Task: estimate the vdW-DF2 result for Sr2PdGa3 [P-6m2].
Answer: ΔE_f -0.63 eV atom⁻¹